Computed values

When the (1 1 0) face of rubidium cadmium trichloride (RbCdCl₃) (Pnma) is calculated with r²SCAN+rVV10, the surface energy is 0.33 J/m².

We ran r²SCAN on the (1 1 1) face of B2 ScMg (Pm-3m) (top layer half a layer of Mg, then Sc) and found that its surface energy is 1.34 J/m².

When the (1 3 0) face of SrRhSn₄ (Cmcm) is calculated with r²SCAN, the surface energy is 0.58 J/m².

We ran r²SCAN on the (110) surface of PtZnSn (F-43m) and found that its surface energy is 1.00 J/m².